compound; symmetry; case; method; remark; result
Mn2 Ni1 Si1; P4/mmm; -; PET-OMat-S (machine-learned potential); -; lowest optical phonon at the zone centre (negative if imaginary) 182.7 cm⁻¹
Al4 Li2 N8 Nb1 V1; P21; -; r2SCAN, an upper bound; -; depth of the polar well 54.7 meV per atom
TlInCd2F4Cl2; I4mm; at 1 GPa; DFT (PBEsol); -; volume 20 Å³/atom
Cu2 Ge1 Hf1; Cmcm; -; DFT (r2SCAN); -; "interband ε2 (0.5 eV) 20; interband ε2 (0.75 eV) 26; interband ε2 (1 eV) 25; interband ε2 (1.25 eV) 25; interband ε2 (1.5 eV) 24; interband ε2 (2 eV) 23"
Ag1 O4 Ta1 Tl2; Cm; -; DFT (r2SCAN); -; lowest optical phonon at the zone centre (negative if imaginary) 20.12 cm⁻¹
BeGeSb2; I-42d; holes; HSE06 + SOC; -; "Seebeck coefficient at 900 K (doping 1e+18 per cm³) 77 μV/K; Seebeck coefficient at 900 K (doping 1e+19 per cm³) 257 μV/K; Seebeck coefficient at 900 K (doping 1e+20 per cm³) 174 μV/K"
B-diniobium pentoxide; -; native Nb interstitial (Nb_i); hybrid DFT (HSE06); further charges may be stable; "transition level above valence band (+5/+4) 3.11 eV; transition level below conduction band (+5/+4) 0.99 eV; transition level above valence band (+4/+3) 3.15 eV; transition level below conduction band (+4/+3) 0.95 eV; transition level above valence band (+3/+2) 3.24 eV; transition level below conduction band (+3/+2) 0.86 eV"
Cr1 F5 O1 Tc1; P2/c; -; r2SCAN+U; -; bulk modulus 41 GPa
Cr1 Mn1 Sb2; P-3m1; -; DFT (r2SCAN); -; states at Fermi level with spin-orbit coupling 0.36 per eV per atom
Ag2 Al1 B1 O4; I-4; at 300 kelvin; DFT (r2SCAN); -; "cubic forces at classical thermal displacements percent of harmonic 15; four phonon percent of heat carrying phonons scattering 29; tunnelling percent of conductivity 13"
RbK3Na2As2; P3m1; (11-20) surface, 8.0 Å film; r2SCAN+rVV10; -; surface electron affinity 2.4 eV
Sr2ZnSi; Amm2; -; DFT (r2SCAN); -; bulk modulus 35 GPa
Cu2 In2 Pd1; R-3m; -; DFT (r2SCAN); -; density of states within about 0.2 eV of the Fermi level 0.251 states/eV per atom
La1 P3 Sr3; P213; -; HSE06 + SOC; -; undoped conductivity over relaxation time (900 K) 0.00013 ×10¹⁸ per Ω m s
Sn2Ge3; Cm; neutral Ge-on-Sn antisite (site 1 of 4), 30-atom cell; DFT (r2SCAN); -; density of states within about 0.4 eV of the Fermi level 0.048 states/eV per atom
Ba4 O8 Pd1 Ta1; Cmmm; -; DFT (r2SCAN); -; largest spin moment within a sphere 0.58 μB
Cu1 La4 Ru3; Pmm2; -; PET-OMat-S (machine-learned potential); without LO-TO splitting; highest zone-center phonon 172 cm-1
Bi1 Mg2 Pd8; Immm; -; DFT (r2SCAN); -; "colour CIELAB (L*) 81; colour CIELAB (a*) 1; colour CIELAB (b*) 4; colour CIELAB (C*) 4"
olivine-type Mg2GeSe4; -; native Ge interstitial (Ge_i), under the most favorable growth conditions for the defect; r2SCAN with HSE06 band edges; further charges may be stable; "formation energy with Fermi level at valence band top (charge -2) 7.43 eV; formation energy with Fermi level at valence band top (charge -3) 9.50 eV; formation energy with Fermi level at valence band top (charge -4) 12.22 eV"
B2 Hf1 Ni2; I4/mmm; -; DFT (r2SCAN); -; "field gradient Vzz (Hf) -0.75 ×10²¹ V/m²; field gradient's asymmetry (Hf) 0.00; quadrupole coupling size (Hf) 61.0 MHz; highest NQR line (Hf) 13.1 MHz; field gradient Vzz (Ni) 0.53 ×10²¹ V/m²; field gradient's asymmetry (Ni) 0.00"
C8H24Br2N4; P21/c; -; r2SCAN+rVV10; -; "energy above hull 84 meV/atom; cohesive energy 3.95 eV/atom; density 1.69 g/cm³"
1L SnSe2 supported on Ta(110); -; -; r2SCAN+rVV10; the sheet didn't stay whole; "unrelaxed work of separation 6.39 J/m²; spacing 1.88 Å; work function of the contact 4.90 eV; change of vacuum level on adding the sheet 0.741 eV"
Pt2 Rh1 Sn2; P-3m1; -; SevenNet-l3i5 (machine-learned potential); -; volume 20 Å³/atom
Ca4Pt3Au; Pmm2; -; DFT (r2SCAN); -; states at Fermi level with spin-orbit coupling 0.29 per eV per atom